First-principles data

formula	space group	system	method	net spin moment [μB per atom]
Ba₃Sc(CO₃)F₇	Cmcm, no. 63	-	HSE06 hybrid DFT	0.00
Ba2YNbO6	Fm-3m	-	r2SCAN meta-GGA	0.00
ordered Hf₀.₇₅Ti₀.₂₅Pd₃	P4/mmm, no. 123	-	r2SCAN meta-GGA	0.00
CmPt2	Fd-3m	at 6 GPa	HSE06 hybrid DFT	2.37
titanium niobium boride TiNb₂B₆	R3̄m, no. 166	-	r2SCAN meta-GGA	0.00
Zr2VZnN	P4/mmm	-	r2SCAN meta-GGA	0.00
Ag2ZnSiS4	Pc	-	r2SCAN meta-GGA	0.00
Ge2B2O7	P-1	-	r2SCAN meta-GGA	0.00